Calculated properties

HgSnS (P3m1, trigonal), conduction-band electrons
functional: r2SCAN with spin–orbit coupling
remark: The undoped crystal's own electrons and holes change the coefficient by 10 μV/K or more up to 10¹⁹ per cm³ at 600 K and up to 10¹⁹ at 900 K, and the second set's often at heavier doping and lower temperature too. Those values hang on the gap, and on giving electrons and holes the same relaxation time. r2SCAN usually makes a gap too narrow. HSE06 gives these bands a gap of 0.62 eV
S (600 K, doping 1e+18 cm⁻³): -242 uV/K
S (600 K, doping 1e+19 cm⁻³): -355 uV/K
S (600 K, doping 1e+20 cm⁻³): -183 uV/K
S (600 K, doping 1e+21 cm⁻³): -70 uV/K

SiP$_2$O$_7$ (P6$_3$/m, hexagonal), +2% biaxial strain parallel to (0001), zero out-of-plane strain
functional: WC
electron band mass: 0.66 m_0

YGaF$_6$ (Fm$\bar{3}$m, cubic)
functional: HSE06+BSE
E$_B$ of the lowest-lying direct exciton: 2.218 eV
energy of the first bright exciton: 7.317 eV
refractive index at λ = 589 nm from the Bethe–Salpeter equation: 1.488

RhNb3(PO4)6 (R3)
functional: r²SCAN
K$_0$: 61 GPa

CdBeSe$_2$ (Pna2$_1$, orthorhombic)
functional: r²SCAN
Cd root mean square displacement (1D RMSD) at 0 K: 0.044 Å
Be root mean square displacement (1D RMSD) at 0 K: 0.070 Å
Se root mean square displacement (1D RMSD) at 0 K: 0.042 Å

La$_4$N$_2$Se$_3$ (C2/c, monoclinic), point defect $\mathrm{C_{N}}$, Δμ at the growth limit of lowest defect ΔH$_f$
functional: r2SCAN+rVV10 with HSE06 band edges
formation energy in the +3 charge state with the Fermi level at the valence band maximum: -2.68 eV
formation energy in the +2 charge state with the Fermi level at the valence band maximum: -1.21 eV
formation energy in the 0 charge state with the Fermi level at the valence band maximum: 2.05 eV
formation energy in the -1 charge state with the Fermi level at the valence band maximum: 3.41 eV

V$_3$MoRu$_2$ (P4/mmm, tetragonal)
functional: r²SCAN
real part of the relative permittivity at 633 nm: 5.7
imaginary part of the dielectric function at 633 nm: 35

NaGaH$_4$ (F$\bar{4}$3m, cubic)
functional: HSE
electron band mass: 0.50 m_0

CeIrSi3 (I4mm), on the lattice of LuIrSi3
functional: PBEsol+U+SOC
density of states N(E) averaged over approximately E$_F$ ± 0.2 eV: 1.185 states/eV per atom

Y$_2$IrAuIn$_4$ (Amm2, orthorhombic)
functional: r²SCAN
interband imaginary permittivity ε″ at 0.5 eV: 39
interband imaginary permittivity ε″ at 0.75 eV: 30
interband imaginary permittivity ε″ at 1 eV: 25
interband imaginary permittivity ε″ at 1.25 eV: 27
interband imaginary permittivity ε″ at 1.5 eV: 23
interband imaginary permittivity ε″ at 2 eV: 22

BaMgPt$_2$Sn (I$\bar{4}$m2, tetragonal)
functional: r²SCAN
5p orbital population per Ba atom (occupied states): 6.0
E$_F$-referenced center of mass of the occupied Ba 5p partial DOS: -13.43 eV
5d orbital population per Pt atom (occupied states): 9.3
E$_F$-referenced center of mass of the occupied Pt 5d partial DOS: -3.20 eV
5s orbital population per Sn atom (occupied states): 1.6
E$_F$-referenced center of mass of the occupied Sn 5s partial DOS: -7.66 eV

Ba$_2$Re$_6$S$_{11}$ (R$\bar{3}$c, rhombohedral)
functional: HSE
calculated lowest direct bandgap: 2.14 eV
calculated band gap with SOC: 1.94 eV
calculated min. direct gap (incl. SOC): 1.97 eV

K$_3$MnCrO$_8$ (R3m, rhombohedral)
functional: r²SCAN
K$_0$: 31 GPa

amorphous Si58B21Ca21 oxynitride with 29% N
functional: r2SCAN+rVV10
remark: a learned potential made the glass
P-wave velocity V$_P$: 6.72 km/s
shear wave velocity: 3.68 km/s

NbCrSi (Pnma, orthorhombic)
functional: r²SCAN
resistivity × MFP, worst axis: 57.1 ×10⁻¹⁶ Ω m²

NbB$_2$(10$\bar{1}$1) (P6/mmm) deposited on Mg(0001) (P6$_3$/mmc)
functional: r2SCAN+rVV10
interface separation energy: 2.02 J/m²
minimum distance across the interface d$_{min}$: 2.32 Å
V$_{CPD}$: 0.55 eV

C$_{20}$H$_{16}$N$_{14}$Ni (P$\bar{1}$, triclinic)
functional: r2SCAN+rVV10
electron effective mass along a direction 23° from [110]: 6.1 m_0
electron effective mass along a direction 15° from [1$\bar{1}$1]: 20 m_0
electron effective mass along a direction 6° from [1$\bar{1}$$\bar{1}$]: 21 m_0

CuZnSn (F$\bar{4}$3m, cubic)
functional: r²SCAN
net magnetic moment μ: 0.00 μB per atom

BeTe (F$\bar{4}$3m, cubic), point defect $\mathrm{Li_{i}}$, Δμ at the growth limit of lowest defect ΔH$_f$
functional: r2SCAN with HSE06 band edges
formation energy in the +1 charge state with the Fermi level at the valence band maximum: -0.04 eV
formation energy in the 0 charge state with the Fermi level at the valence band maximum: 2.58 eV

Ni$_3$Bi$_2$S$_2$ (R$\bar{3}$m, rhombohedral)
functional: r²SCAN
3p orbital population per S atom (occupied states): 4.6
E$_F$-referenced center of mass of the occupied S 3p partial DOS: -4.95 eV

YB$_{12}$ (Fm$\bar{3}$m, cubic), point defect $\mathrm{V_{Y}}^{0}$, at the Y-rich extreme
functional: r²SCAN
unrelaxed defect formation energy: 6.33 eV

Zr3Pt3ZnAl2 (Amm2)
functional: r²SCAN
V/N: 17.6 Å3/atom

CBrN (R3m, rhombohedral)
functional: MS-B86bl
calculated minimum direct band gap: 6.031 eV

YAg$_5$Al$_2$ (Immm, orthorhombic)
functional: r²SCAN
calculated E$_{gap}$: 0.00 eV